Computed values

HSE06 gives HfVO4 (C2/m) a HSE06 BTE mean free path Λ_50 at 50% thermal conductivity accumulation at 300 K of 49.8 nm and a four-phonon scattering rate normalized to the total rate for heat-carrying phonons at 300 K (BTE at the HSE06 level) of 8.6 %.